{"formula": "triclinic C₁₂H₁₂BIN₈Pb", "sg": "P1̄", "xc": "r²SCAN+rVV10", "bulk modulus [GPa]": 13}
{"formula": "In4Sb3As", "sg": "P-43m", "xc": "r²SCAN+rVV10", "bulk modulus [GPa]": 49}
{"formula": "cubic Ba₂ZnFeO₆", "sg": "Fm3̄m", "xc": "r²SCAN+U", "bulk modulus [GPa]": 125}
{"formula": "monoclinic BiF₅", "sg": "C2/c", "xc": "r²SCAN+rVV10", "bulk modulus [GPa]": 23}
{"formula": "tetragonal CaPt₂ZnAl", "sg": "I4̄m2", "xc": "r²SCAN", "bulk modulus [GPa]": 108}
{"formula": "tetragonal BaMgIrAl₂", "sg": "P4/mmm", "xc": "r²SCAN", "bulk modulus [GPa]": 72}
{"formula": "orthorhombic ZrSO", "sg": "Pnma", "xc": "r²SCAN+D3(BJ)", "bulk modulus [GPa]": 115}
{"formula": "hexagonal ScMoSi", "sg": "P6̄2m", "xc": "r²SCAN", "bulk modulus [GPa]": 147}
{"formula": "HfZrBeGe3Se", "sg": "P4/nmm", "xc": "r²SCAN", "bulk modulus [GPa]": 118}
{"formula": "LaPt3S4", "sg": "Pm-3n", "xc": "r²SCAN", "bulk modulus [GPa]": 126}
{"formula": "tetragonal CSe₂", "sg": "P4₂/mnm", "xc": "optPBE-vdW", "bulk modulus [GPa]": 5}
{"formula": "monoclinic MgHg₂S₃", "sg": "Cc", "xc": "PET-OMat-S (machine-learned potential)", "bulk modulus [GPa]": 51}
{"formula": "hexagonal YRh₆Si₄", "sg": "P6̄m2", "xc": "r²SCAN", "bulk modulus [GPa]": 220}
{"formula": "triclinic C₄H₁₀N₁₆O₈", "sg": "P1̄", "xc": "r²SCAN+rVV10", "bulk modulus [GPa]": 23}
{"formula": "tetragonal HfTe", "sg": "P4/nmm", "xc": "r²SCAN+rVV10", "bulk modulus [GPa]": 54}
{"formula": "RhSBr", "sg": "P3m1", "xc": "BEEF-vdW", "bulk modulus [GPa]": 27}
{"formula": "tetragonal Sr₅IrSnN₂", "sg": "P4/mmm", "xc": "r²SCAN+rVV10", "bulk modulus [GPa]": 52}
{"formula": "orthorhombic Co₂Pt", "sg": "Pnma", "xc": "r²SCAN", "bulk modulus [GPa]": 219}
{"formula": "tetragonal PtCu₃", "sg": "I4/mmm", "xc": "r²SCAN", "bulk modulus [GPa]": 189}
{"formula": "monoclinic Ca₄LaO(BO₃)₃", "sg": "Cm", "xc": "PBE+D3", "bulk modulus [GPa]": 98}
{"formula": "cubic MoC", "sg": "Fm3̄m", "xc": "DFT-LDA", "bulk modulus [GPa]": 375}
{"formula": "brownmillerite Ca₂FeAlO₅", "xc": "r²SCAN+U", "bulk modulus [GPa]": 142}
{"formula": "tetragonal Zr₂Co₂Cu", "sg": "P4/mbm", "xc": "PET-OMat-S (machine-learned potential)", "bulk modulus [GPa]": 139}
{"formula": "Ag3Ni", "sg": "P4/mmm", "xc": "EAM (force field)", "bulk modulus [GPa]": 111}
{"formula": "trigonal Ti₃O", "sg": "P3̄1c", "xc": "r²SCAN", "bulk modulus [GPa]": 166}
{"formula": "orthorhombic NaAgPdSe₂", "sg": "Cmc2₁", "xc": "r²SCAN", "bulk modulus [GPa]": 49}
{"formula": "Sr2MnSbO6", "sg": "I4/m", "xc": "r²SCAN+U", "bulk modulus [GPa]": 150}
{"formula": "tetragonal Fe₂CoPd₂Ni", "sg": "P4mm", "xc": "GGA-PBEsol", "bulk modulus [GPa]": 207}
{"formula": "tetragonal CuZr₂Sb₃", "sg": "P4̄m2", "xc": "GGA-PBEsol", "bulk modulus [GPa]": 103}
{"formula": "monoclinic Rh₃Zn₇", "sg": "C2/m", "xc": "r²SCAN", "bulk modulus [GPa]": 153}
{"formula": "orthorhombic CsTlPb", "sg": "Imma", "xc": "r²SCAN", "bulk modulus [GPa]": 20}
{"formula": "Ba3SrAu2", "sg": "C2/m", "xc": "r²SCAN+rVV10", "bulk modulus [GPa]": 14}